In2ClBr (R-3m); WC; volume of the unit cell (hexagonal axes): 391.1 Å³; number of formula units Z: 3; volume per atom: 32.59 Å³